forsterite (magnesium orthosilicate) [#62], substitutional Ga on the Si site by the study of a defect in DD-RSH-CAM (with r²SCAN's lattice and size correction) → DD-RSH-CAM donor ionization energy 7.45 eV, defect acceptor ionization energy EA − EV from DD-RSH-CAM 3.20 eV, DD-RSH-CAM energy separation between the deepest defect level and the nearer of the VBM and CBM 3.20 eV
Nd2O3 (neodymium(III) oxide) [#167], O vacancy by the study of a defect in DD-RSH-CAM (with r²SCAN's lattice and size correction) (remark: 4f levels left out) → DD-RSH-CAM donor ionization energy 1.40 eV, defect acceptor ionization energy EA − EV from DD-RSH-CAM 5.91 eV, DD-RSH-CAM energy separation between the deepest defect level and the nearer of the VBM and CBM 2.40 eV